Calculated properties

TiAl6 [C2/m] by BEEF-vdW → cell volume 230.1 Å³, number of formula units Z 2
Sc3PdC [I4/mcm] by MACE-MPA-0 (machine-learned potential) → cell volume 354.7 Å³, number of atoms in the cell 20, volume per atom 17.73 Å³
TiBi4 [Ibam] by rVV10 → cell volume 600.3 Å³, number of formula units Z 4
Co3Ag [P-6m2] by PET-OMat-S (machine-learned potential) → cell volume 50.79 Å³, number of formula units Z 1
ZrTiS4 [C2/m] by rVV10 → cell volume 256.4 Å³, number of formula units Z 2, volume per atom 21.37 Å³
CeRh3B [Pm-3m] by r2SCAN → cell volume 74.50 Å³, number of atoms in the cell 5, volume per atom 14.90 Å³
MoRu2Ir2Al4 [P3m1] by PBEsol → cell volume 150.1 Å³, number of atoms in the cell 9
LaY2RhPd2Si3 [Amm2] by LDA → cell volume 327.5 Å³, number of atoms in the cell 18, volume per atom 18.20 Å³
In3AlN2As2 [P3m1] by r2SCAN → cell volume (8 atoms) 159.6 Å³
Sr4ZnAu [P4/mmm] by r2SCAN+rVV10 → cell volume 224.4 Å³, number of formula units Z 1
TaNbC2 [R3m] by HSE06 → cell volume (hexagonal axes) 134.8 Å³, number of formula units Z 3, volume per atom 11.24 Å³
Bi2InAlS5 [P3m1] by optB86b-vdW → cell volume 217.9 Å³, number of atoms in the cell 9
TiPtSi [F-43m] by PBEsol → cell volume 199.2 Å³, number of formula units Z 4
Hf2FePdP2 [P-4m2] by PBEsol → cell volume (Z = 1) 96.78 Å³, volume per atom 16.13 Å³
W4Ni2C [Fd-3m] by PBE → cell volume (Z = 16) 1449 Å³
Pb3Ti4SnW4O24 [P1] by r2SCAN → cell volume 447.1 Å³, number of atoms in the cell 36, volume per atom 12.42 Å³
Li4OBrI [I4mm] by r2SCAN → cell volume 238.9 Å³, number of atoms in the cell 14
Ir2Ga2Ge [Pbcn] by r2SCAN+rVV10 → cell volume (Z = 8) 612.0 Å³
Cs3SbF8 [P63mc] by r2SCAN → cell volume (Z = 2) 483.1 Å³
Gd-211 (Gd-211) by r2SCANh → cell volume 506.5 Å³, number of atoms in the cell 36
Lu2ScZn9 [P-3m1] by PET-OMAD-S (machine-learned potential) → cell volume (12 atoms) 205.7 Å³, volume per atom 17.14 Å³
BaCaZr2O6 [Cmmm] by MACE-MPA-0 (machine-learned potential) → cell volume 293.1 Å³, number of formula units Z 2
vysotskite (palladium(II) sulfide) [P42/m] by PBEsol → cell volume (Z = 8) 269.9 Å³
Cd3In2SiO8 [Cm] by PBE → cell volume (Z = 2) 384.9 Å³